| compound | symmetry | method | result |
|---|---|---|---|
| CaMgAl | Pmmn | DFT (r2SCAN) | electrons per atom (filled shells, Al 3p) 3.5; band centre from the Fermi level (filled shells, Al 3p) -1.45 eV |
| Ca₃YMn₃O₃(BO₃)₄ | Pm | r2SCAN+U | electrons per atom (filled shells, Y 4d) 1.1; band centre from the valence band top (filled shells, Y 4d) -4.31 eV; electrons per atom (filled shells, Mn 3d) 4.9; band centre from the valence band top (filled shells, Mn 3d) -3.82 eV; electrons per atom (filled shells, B 2p) 1.0; band centre from the valence band top (filled shells, B 2p) -5.60 eV |
| LaMgCu | P6̄2m | DFT (r2SCAN) | electrons per atom (filled shells, La 5d) 2.6; band centre from the Fermi level (filled shells, La 5d) -1.67 eV; electrons per atom (filled shells, La 4f) 0.2; band centre from the Fermi level (filled shells, La 4f) -1.17 eV; electrons per atom (filled shells, Cu 3d) 9.7; band centre from the Fermi level (filled shells, Cu 3d) -3.18 eV |
| Cs₃CaSn₂Br₉ | P3̄m1 | r2SCAN+rVV10 | electrons per atom (filled shells, Cs 5p) 6.0; band centre from the valence band top (filled shells, Cs 5p) -8.42 eV; electrons per atom (filled shells, Sn 5s) 1.9; band centre from the valence band top (filled shells, Sn 5s) -5.39 eV; electrons per atom (filled shells, Sn 5p) 1.5; electrons per atom (filled shells, Br 4p) 5.6 |
| Rb₂CuVBr₆ | P3̄m1 | r2SCAN+U+rVV10 | electrons per atom (filled shells, Rb 4p) 6.0; band centre from the Fermi level (filled shells, Rb 4p) -10.94 eV; electrons per atom (filled shells, Cu 3d) 9.8; band centre from the Fermi level (filled shells, Cu 3d) -1.13 eV; electrons per atom (filled shells, V 3d) 3.5; band centre from the Fermi level (filled shells, V 3d) -2.75 eV |
| TaVBr6 | P-31m | r2SCAN+U+rVV10 | electrons per atom (filled shells, Ta 5d) 3.6; electrons per atom (filled shells, V 3d) 3.7; band centre from the valence band top (filled shells, V 3d) -1.94 eV; electrons per atom (filled shells, Br 4p) 5.3; band centre from the valence band top (filled shells, Br 4p) -4.03 eV |
| MnSn₂I₆ | P3̄1m | r2SCAN+U+rVV10 | electrons per atom (filled shells, Mn 3d) 5.2; band centre from the valence band top (filled shells, Mn 3d) -4.41 eV; electrons per atom (filled shells, Sn 5s) 2.0; band centre from the valence band top (filled shells, Sn 5s) -5.49 eV; electrons per atom (filled shells, Sn 5p) 1.7; electrons per atom (filled shells, I 5p) 5.3 |
| Sc₄Cu₃Au | Pmmm | DFT (r2SCAN) | electrons per atom (filled shells, Sc 3d) 1.9; band centre from the Fermi level (filled shells, Sc 3d) -1.97 eV; electrons per atom (filled shells, Cu 3d) 9.7; band centre from the Fermi level (filled shells, Cu 3d) -3.28 eV; electrons per atom (filled shells, Au 5d) 9.5; band centre from the Fermi level (filled shells, Au 5d) -5.48 eV |
| Tl₂Cu₂ThTe₄ | C2/m | r2SCAN+rVV10 | electrons per atom (filled shells, Th 5f) 0.6; band centre from the valence band top (filled shells, Th 5f) -1.55 eV; electrons per atom (filled shells, Te 5s) 1.7; band centre from the valence band top (filled shells, Te 5s) -11.18 eV; electrons per atom (filled shells, Te 5p) 4.5; band centre from the valence band top (filled shells, Te 5p) -2.71 eV |
| BaGd₂Mn₂O₇ | P4₂/mnm | r2SCAN+U | electrons per atom (filled shells, Mn 3d) 4.9; band centre from the Fermi level (filled shells, Mn 3d) -4.37 eV; electrons per atom (filled shells, O 2p) 5.0; band centre from the Fermi level (filled shells, O 2p) -3.87 eV |
| Y₂Au₂Si₃ | Cmcm | DFT (r2SCAN) | electrons per atom (filled shells, Y 4d) 2.3; band centre from the Fermi level (filled shells, Y 4d) -3.12 eV; electrons per atom (filled shells, Au 5d) 9.6; band centre from the Fermi level (filled shells, Au 5d) -5.98 eV; electrons per atom (filled shells, Si 3p) 3.1; band centre from the Fermi level (filled shells, Si 3p) -4.19 eV |
| Rb2GdF5 | Pnma | DFT (r2SCAN) | electrons per atom (filled shells, F 2p) 5.7; band centre from the valence band top (filled shells, F 2p) -1.25 eV |
| NbPd₂Pt₃ | P2₁/m | DFT (r2SCAN) | electrons per atom (filled shells, Nb 4d) 4.0; band centre from the Fermi level (filled shells, Nb 4d) -3.57 eV; electrons per atom (filled shells, Pd 4d) 9.2; band centre from the Fermi level (filled shells, Pd 4d) -3.26 eV; electrons per atom (filled shells, Pt 5d) 8.9; band centre from the Fermi level (filled shells, Pt 5d) -3.60 eV |
| ordered Ba₃In₀.₅Al₀.₅ | I4/mmm | DFT (r2SCAN) | electrons per atom (filled shells, Al 3p) 2.9; band centre from the Fermi level (filled shells, Al 3p) -0.94 eV |
| In₃HfF₉ | Cc | DFT (r2SCAN) | electrons per atom (filled shells, F 2p) 5.5; band centre from the valence band top (filled shells, F 2p) -4.90 eV |
| Sr₂ZnSbP | P2₁/m | r2SCAN+rVV10 | electrons per atom (filled shells, P 3p) 4.9; band centre from the valence band top (filled shells, P 3p) -1.81 eV |